Computed values

Crystal  Symmetry  Method  Position of the reflectivity dip [nm]  Reflectance R(λ_dip) [%]
TaFe4Co  F-43m  r2SCAN  410  50
CaPt2O4  P42/mmc  r2SCAN  460  12
CaMgIrGe2  I-4m2  r2SCAN  660  40
intermetallic SmAg₂In  Fm3̄m  r2SCAN  400  44
intermetallic SrRhBi₂  Immm  r²SCAN+rVV10  410  37
intermetallic TiTaRhAu  P4mm  r2SCAN  620  51
Ba₄AgTi₃O₁₂ (barium silver titanium oxide)  Im3̄m  r2SCAN  620  8
La₂Nb₂O₅Se₂  I4/mmm  r2SCAN  640  8